Calculated properties

| formula | symmetry | method | remark | total spin moment per formula unit [μB] |
|---|---|---|---|---|
| In2CsAsS2 | No. 115 | r2SCAN+rVV10 | - | 0.00 |
| GaTaC | No. 40 | r²SCAN | - | 0.00 |
| PtBa3S5 | No. 193 | r2SCAN+rVV10 | - | 0.00 |
| Ni2CaSr3 | No. 12 | r2SCAN+rVV10 | - | 0.20 |
| BiPaO4 | Pnna | r²SCAN | - | 0.00 |
| GaCoMn2 | No. 44 | r²SCAN | the magnetic order is undecided | 0.00 |
| Mn2PdCo | No. 166 | vdW-DF-cx | another spin order may be lower | 7.78 |
| CrB | Cmcm | r2SCAN+D4 | in its own antiferromagnetic order | 0.00 |
| AgK3Cs2As2 | No. 160 | r2SCAN+rVV10 | - | 0.00 |
| SrAlPbH | R-3m | r2SCANh | - | 0.00 |
| FeAcGe2O7 | No. 152 | r2SCAN+U | - | 0.00 |
| Rb4NaGeO3(NH)(NH2) | P-1 | B3LYP | - | 0.00 |